Computed values

At the r2SCAN with spin–orbit coupling level, orthorhombic Ta₆Fe₅Co (Immm) shows a magnetic anisotropy constant K of 0.097 MJ/m³, an E_MCA of 0.017 meV per magnetic atom and a spin contribution to the magnetization of 0.45 T. According to r2SCAN+rVV10, triclinic C₁₀H₈CoN₆O₄S₂ (P-1) has a G of 8.6 GPa, a modulus of elasticity in tension of 22.6 GPa, a Poisson ratio (ν) of 0.31, a mass per unit volume of 1.97 g/cm^3, an incompressibility K of 18.8 GPa and a universal elastic anisotropy index of 2.0. At the r²SCAN level, cubic zinc chloroborate boracite shows a hydrostatic pressure coefficient of the energy gap of 42.7 meV/GPa, a calculated V(dE_g/dV) of -7.38 eV, a calculated direct band gap deformation potential ∂E_g,dir/∂ln V of -7.38 eV and an incompressibility K of 173 GPa. At the PBEsol+D3(BJ) level, orthorhombic Al₃PAsSb (C222₁) shows a calculated VBM–CBM gap of 1.14 eV. According to r2SCAN+rVV10, orthorhombic Ba₂ZnTeS₅ (Cmc2₁) has a heat of formation of -1.32 eV atom⁻¹. At the r²SCAN level, montebrasite (LiAl(PO₄)(OH)) shows an averaged Li self-IFC of 64 N/m, an averaged Al self-IFC of 323 N/m, an averaged H self-IFC of 274 N/m, an averaged P self-IFC of 1060 N/m and an averaged O self-IFC of 390 N/m. At the r²SCAN level, monoclinic La₂PdGa₂ (C2/m) (remark: metallic, and in good metals electrons carry most of the heat) shows a Pugh's ductility index (B/G) of 2.60, a longitudinal elastic wave velocity (v_l) of 3.76 km s⁻¹, a shear sound velocity of 1.90 km s⁻¹, a mean sound velocity v_m of 2.13 km s⁻¹, a θ_Debye of 221 K and a minimum lattice thermal conductivity of 0.51 W/m-K. At the PBEsol level, tetragonal MgLaYAg (P4mm) shows a D(E) averaged from about 0.4 eV below to about 0.4 eV above E_F of 0.997 states/eV per atom.